Y3AlO6 in Cmc21 by an optimally tuned hybrid (PBE-based, with a spin-orbit correction) -> calculated lowest direct band gap minus fundamental band gap from the optimally tuned hybrid 0.14 eV
WPo₃O₉ in R3̄ by an optimally tuned hybrid (PBE-based, with a spin-orbit correction) -> calculated lowest direct band gap minus fundamental band gap from the optimally tuned hybrid 0.09 eV
TaInCd₂O₆ in P2₁/c by an optimally tuned hybrid (PBE-based, with a spin-orbit correction) -> calculated lowest direct band gap minus fundamental band gap from the optimally tuned hybrid 0.00 eV
ordered Hf₀.₅Zr₀.₅O₂ in Pc by an optimally tuned hybrid (PBE-based, with a spin-orbit correction) -> calculated lowest direct band gap minus fundamental band gap from the optimally tuned hybrid 0.29 eV
Ruddlesden–Popper SnCs₂I₂Cl₂ by an optimally tuned hybrid (PBE-based, with a spin-orbit correction) -> calculated lowest direct band gap minus fundamental band gap from the optimally tuned hybrid 0.00 eV
γ-InSe by an optimally tuned hybrid (PBE-based, with a spin-orbit correction) -> calculated lowest direct band gap minus fundamental band gap from the optimally tuned hybrid 0.00 eV
KBaSb in Pnma by an optimally tuned hybrid (PBE-based, with a spin-orbit correction) -> calculated lowest direct band gap minus fundamental band gap from the optimally tuned hybrid 0.00 eV
MgS2 in Pa-3 by an optimally tuned hybrid (PBE-based) -> calculated lowest direct band gap minus fundamental band gap from the optimally tuned hybrid 0.24 eV, tuned fraction of short-range exact exchange 32.5 %, spread of the Wannier function used for tuning 1.99 Å²
TiLi₂N₂ in C2/c by an optimally tuned hybrid (PBE-based) -> calculated lowest direct band gap minus fundamental band gap from the optimally tuned hybrid 0.49 eV, tuned fraction of short-range exact exchange 14.6 %, spread of the Wannier function used for tuning 1.78 Å²
AgRhC₂O₆ in R3̄ by an optimally tuned hybrid (PBE-based, with a spin-orbit correction) -> calculated lowest direct band gap minus fundamental band gap from the optimally tuned hybrid 0.06 eV
ZnMgCaAs₂ in P2/m by an optimally tuned hybrid (PBE-based, with a spin-orbit correction) -> calculated lowest direct band gap minus fundamental band gap from the optimally tuned hybrid 0.11 eV
BiSI in Pmmn by an optimally tuned hybrid (PBE-based, with a spin-orbit correction) -> calculated lowest direct band gap minus fundamental band gap from the optimally tuned hybrid 0.04 eV
MoCs₂Se₄ in Pnma by an optimally tuned hybrid (PBE-based, with a spin-orbit correction) -> calculated lowest direct band gap minus fundamental band gap from the optimally tuned hybrid 0.00 eV
Zn₂K₂O₃ in P2₁/c by an optimally tuned hybrid (PBE-based, with a spin-orbit correction) -> calculated lowest direct band gap minus fundamental band gap from the optimally tuned hybrid 0.00 eV
K2Ta2WO9 in P3m1 by an optimally tuned hybrid (PBE-based, with a spin-orbit correction) -> calculated lowest direct band gap minus fundamental band gap from the optimally tuned hybrid 0.26 eV
LaSbSiO₆ in P312 by an optimally tuned hybrid (PBE-based, with a spin-orbit correction) -> calculated lowest direct band gap minus fundamental band gap from the optimally tuned hybrid 0.16 eV
Cu2MoSe4 in I-42m by an optimally tuned hybrid (PBE-based, with a spin-orbit correction) -> calculated lowest direct band gap minus fundamental band gap from the optimally tuned hybrid 0.26 eV
ZnSr₂O₂Cl₂ in I4/mmm by an optimally tuned hybrid (PBE-based, with a spin-orbit correction) -> calculated lowest direct band gap minus fundamental band gap from the optimally tuned hybrid 1.74 eV